Simulation summary

C$_2$H$_7$N$_3$O$_2$ (P$\bar{1}$) by r2SCAN+D3(BJ) → longest distance from N to its first shell of neighbours 1.451 Å